First-principles data

Formula & Symmetry & Case & Theory & Remark & Magnetic moment per atom [μB/atom] \\
\hline
Cd$_2$CuO$_8$P$_2$ & P$\bar{1}$ & - & r2SCAN+U & the magnetic order is undecided & 0.00 \\
Cs$_7$Fe$_4$Te$_8$ & Cc & - & r2SCAN+rVV10 & - & 0.00 \\
Ga$_2$VZr & Pnma & - & r²SCAN & - & 0.00 \\
CeThN2 & R-3m & - & r²SCAN & the magnetic order is undecided & 0.00 \\
Cs$_2$PbS$_4$U & P2/m & - & r2SCAN+rVV10 & - & 0.00 \\
Ga2S3 & P-3m1 & - & r2SCAN+rVV10 & - & 0.00 \\
Zn$_2$SiO$_4$ (zinc silicate) & P2$_1$/c & - & r²SCAN & - & 0.00 \\
TaVTi4Ga2 & I4/mmm & +2% biaxial strain in the (001) plane & v2-sregTM & - & 0.26 \\
CaSr$_{11}$ & P4/mmm & - & r²SCAN & - & 0.18 \\
Cu(HSeO$_3$)$_2$ (copper(II) hydrogen selenite) & P2$_1$/c & - & r2SCAN+U & - & 0.00 \\
Cu$_2$F$_8$GaSr & P$\bar{1}$ & - & r2SCAN+U & - & 0.08 \\
rock-salt scandium monosulfide & - & - & GGA-PBEsol & - & 0.00 \\